Simulation summary

At the r²SCAN level, Rh$_{2}$SbAs (Pmn2$_{1}$) shows a 4d-projected electron count per Rh site in the occupied bands of 8.3, a normalized first moment of the occupied Rh 4d projected density of states about E$_{F}$ of -3.11 eV, a 5s-projected electron count per Sb site in the occupied bands of 1.6, a normalized first moment of the occupied Sb 5s projected density of states about E$_{F}$ of -10.47 eV, a 5p-projected electron count per Sb site in the occupied bands of 3.1 and a normalized first moment of the occupied Sb 5p projected density of states about E$_{F}$ of -4.51 eV.

According to r²SCAN, SbOCl (P2$_{1}$/c) has a calculated band gap E$_{g}$ of 3.6 eV.